Computed values

| formula | space group | functional | result |
|---|---|---|---|
| monoclinic HfB<sub>2</sub>O<sub>5</sub> | P2<sub>1</sub>/c | r²SCAN | unit cell volume (Z = 4) 270.7 Å³ |
| trigonal ordered CdS<sub>0.5</sub>Se<sub>0.5</sub> | P3m1 | PBE+D3 | volume of the conventional unit cell 107.8 Å³; number of atoms in the cell 4 |
| tetragonal HfGeO<sub>4</sub> | I-4m2 | SevenNet-0+D3(BJ) (machine-learned potential) | unit cell volume 149.7 Å³; number of atoms in the cell 12; volume per atom 12.48 Å³ |
| Ca2V3O8 | C2/m | r2SCAN+rVV10 | conventional cell volume (Z = 2) 308.6 Å³ |
| triclinic KSn<sub>2</sub>Se<sub>2</sub>S<sub>2</sub> | P1 | GGA-PBEsol | unit-cell volume 426.5 Å³; number of formula units Z 2 |
| tetragonal Mo-Fe compound MoFe<sub>4</sub> | I4/m | GGA-PBEsol | volume of the unit cell 118.0 Å³; number of formula units Z 2 |
| orthorhombic Zn-In compound ZnIn<sub>5</sub> | Cmmm | GGA-PBEsol | conventional cell volume (Z = 2) 285.2 Å³ |
| tetragonal Nd<sub>2</sub>O<sub>2</sub>Te | I4/mmm | r²SCAN | conventional cell volume 213.5 Å³; number of atoms in the cell 10 |
| monoclinic TlPS<sub>2</sub>Se<sub>2</sub> | C2 | PET-OMAD-S+D3(BJ) (machine-learned potential) | unit cell volume 288.8 Å³; number of atoms in the cell 12 |
| rhombohedral Ga<sub>5</sub>N<sub>2</sub>P<sub>2</sub>As | R3m | DFT-LDA | cell volume (hexagonal axes) 493.3 Å³; number of formula units Z 3 |
| rhombohedral indium telluride In<sub>7</sub>Te<sub>10</sub> | R32 | SevenNet-l3i5 (machine-learned potential) | conventional cell volume (hexagonal axes, 102 atoms) 4052 Å³; volume per atom 39.73 Å³ |
| monoclinic K<sub>2</sub>CoF<sub>2</sub>Br<sub>2</sub> | C2/m | MACE-MPA-0 (machine-learned potential) | cell volume 350.3 Å³; number of atoms in the cell 14; volume per atom 25.02 Å³ |
| orthorhombic La-Zn-Ga-Al compound LaZn<sub>2</sub>GaAl | Imm2 | GGA-PBEsol | conventional cell volume (10 atoms) 191.9 Å³ |
| orthorhombic Sr<sub>2</sub>YFe<sub>2</sub>AlO<sub>7</sub> | Ima2 | r2SCAN+U | volume of the conventional unit cell 696.3 Å³; number of formula units Z 4 |
| orthorhombic indium gallium arsenide InGa<sub>2</sub>As<sub>3</sub> | Imm2 | r²SCAN | volume of the unit cell (12 atoms) 294.7 Å³ |
| rhombohedral Y-Ta-Co compound Y<sub>2</sub>Ta<sub>2</sub>Co<sub>15</sub> | R-3m | r²SCAN | unit cell volume (hexagonal axes, 57 atoms) 755.2 Å³; volume per atom 13.25 Å³ |
| orthorhombic vanadium fluoride VF<sub>5</sub> | Pnma | r2SCAN+rVV10 | unit cell volume 622.1 Å³; number of formula units Z 8 |
| PtNi3S6 | R32 | r²SCAN | cell volume V (hexagonal axes) 931.5 Å³; number of formula units Z 6; volume per atom 15.53 Å³ |
| cubic Mg-Ru-Ir-Ga compound MgRuIrGa | F-43m | TM | conventional cell volume 223.1 Å³; number of atoms in the cell 16 |
| tetragonal In<sub>2</sub>GaP<sub>2</sub>Sb | I4mm | GGA-PBE | conventional cell volume (Z = 2) 274.5 Å³; volume per atom 22.87 Å³ |
| monoclinic VO(AsO<sub>4</sub>) | Cc | r²SCAN | unit cell volume (28 atoms) 350.0 Å³; volume per atom 12.50 Å³ |
| cubic Mo-Nb compound MoNb | Fd-3m | GGA-PBEsol | unit cell volume 259.8 Å³; number of atoms in the cell 16 |
| orthorhombic Cd<sub>2</sub>GeO<sub>4</sub> | Fddd | r²SCAN | unit cell volume (Z = 8) 743.1 Å³ |
| Zr3V2Sn3C | P63/mcm | r²SCAN | volume of the unit cell (18 atoms) 320.9 Å³ |